Computed values

r2SCAN+rVV10 run on C₂₆H₃₄Ag₂N₁₀O₆ (space group No. 2) finished: average Bader volume per Ag atom = 19.0 Å³, average Bader volume per C atom = 8.4 Å³, average Bader volume per O atom = 15.0 Å³, average Bader volume per N atom = 15.5 Å³, average Bader volume per H atom = 5.5 Å³
r2SCAN+rVV10 run on α-K₂ZnBr₄ finished: average Bader volume per K atom = 22.0 Å³, average Bader volume per Zn atom = 13.4 Å³, average Bader volume per Br atom = 41.4 Å³
r²SCAN run on Ti₃Mo₂Pt (space group No. 123) finished: average Bader volume per Ti atom = 10.1 Å³, average Bader volume per Mo atom = 20.6 Å³, average Bader volume per Pt atom = 22.5 Å³
r²SCAN run on SrZnAl₃ (space group No. 63) finished: average Bader volume per Sr atom = 19.2 Å³, average Bader volume per Zn atom = 26.0 Å³, average Bader volume per Al atom = 20.1 Å³
r²SCAN run on Sr₂Rh₅Zn₁₂ (space group No. 166) finished: average Bader volume per Sr atom = 18.5 Å³, average Bader volume per Rh atom = 17.7 Å³, average Bader volume per Zn atom = 15.7 Å³
r²SCAN run on AgAu₂Zn₃ (space group No. 65) finished: average Bader volume per Ag atom = 17.3 Å³, average Bader volume per Au atom = 20.3 Å³, average Bader volume per Zn atom = 11.9 Å³
r²SCAN run on Nb₆AuAl (space group No. 200) finished: average Bader volume per Nb atom = 17.1 Å³, average Bader volume per Au atom = 22.8 Å³, average Bader volume per Al atom = 15.2 Å³
r²SCAN run on NiSnAs (space group P21/c) finished: average Bader volume per Ni atom = 13.1 Å³, average Bader volume per Sn atom = 20.7 Å³, average Bader volume per As atom = 20.3 Å³
r2SCAN+U run on Ti2O3 (space group C2/m) finished: average Bader volume per Ti atom = 7.9 Å³, average Bader volume per O atom = 11.1 Å³
r²SCAN run on Ca₃Cu₃Al₈ (space group No. 12) finished: average Bader volume per Ca atom = 13.4 Å³, average Bader volume per Cu atom = 24.2 Å³, average Bader volume per Al atom = 18.0 Å³
r²SCAN run on Sr2Cu2In (space group Immm) finished: average Bader volume per Sr atom = 21.1 Å³, average Bader volume per Cu atom = 24.5 Å³, average Bader volume per In atom = 36.4 Å³
r2SCAN+rVV10 run on PtVTe4 (space group P2/m) finished: average Bader volume per Pt atom = 20.5 Å³, average Bader volume per V atom = 12.1 Å³, average Bader volume per Te atom = 30.7 Å³
r2SCAN+rVV10 run on MgHgSn₂As₄ (space group No. 82) finished: average Bader volume per Mg atom = 7.3 Å³, average Bader volume per Hg atom = 28.2 Å³, average Bader volume per Sn atom = 25.1 Å³, average Bader volume per As atom = 34.0 Å³
r²SCAN run on Ba₄YZn₅ (space group No. 123) finished: average Bader volume per Ba atom = 30.6 Å³, average Bader volume per Y atom = 19.3 Å³, average Bader volume per Zn atom = 33.7 Å³
r²SCAN run on Dy₅S₇ (space group No. 12) finished: average Bader volume per Dy atom = 15.8 Å³, average Bader volume per S atom = 27.6 Å³
r2SCAN+rVV10 run on C₈H₁₆Au₂N₈Zn (space group No. 12) finished: average Bader volume per Zn atom = 9.6 Å³, average Bader volume per Au atom = 26.0 Å³, average Bader volume per C atom = 9.7 Å³, average Bader volume per N atom = 17.0 Å³, average Bader volume per H atom = 5.1 Å³